r2SCAN+rVV10 with HSE06 band edges gives a Ba<sub>3</sub>P<sub>2</sub>O<sub>8</sub>(0001) (R-3m)/K<sub>2</sub>Te(111) (Fm-3m) heterostructure a hole barrier from Ba<sub>3</sub>P<sub>2</sub>O<sub>8</sub> into K<sub>2</sub>Te of -2.70 eV and an electron barrier from K<sub>2</sub>Te into Ba<sub>3</sub>P<sub>2</sub>O<sub>8</sub> of 1.58 eV.